Computed values

Task: estimate the r²SCAN result for Zn₅Au₄La₂ in Fmmm.
Answer: C44 36.7 GPa, C55 44.6 GPa and C66 33.3 GPa

Task: estimate the r2SCAN+rVV10 result for SiAsH in Pm.
Answer: conduction-band effective mass 0.24 mₑ

Task: estimate the r2SCAN+rVV10 result for K3YIr2Te6 in C2/m.
Answer: calculated density 6.24 g/cm3, energy relative to competing phases 140 meV per atom and E_coh per atom 3.95 eV per atom

Task: estimate the r2SCAN's bands fitted to HSE06's (with spin-orbit coupling) result for BiTe₂ in C2/m (temperature: 600, bands: hse06, carriers: electrons, doping: 19).
Answer: HSE06+SOC band gap of the bands used 0.15 eV

Q: What does r²SCAN give for the (10-2) surface of ScP3O9 in P-1?
A: The surface IP is 8.74 eV.

Task: estimate the HSE result for the random-alloy phase of Sr₀.₃₆₉Ba₀.₆₃₁O in Fm3̄m.
Answer: computed band gap with SOC 3.65 eV and computed band-gap bowing 0.89 eV

Q: What does r2SCAN+rVV10 give for Fm-3m DyH2(111) on P-4m2 Si3Ge(112) [diamond structure (110)]?
A: The closest atomic contact across the interface is 2.79 Å and the interfacial dipole is -2.08 eV.

Q: What does HSE give for Pb₃BeS₄ in I4̄2m?
A: The computed minimum vertical band gap is 0.849 eV.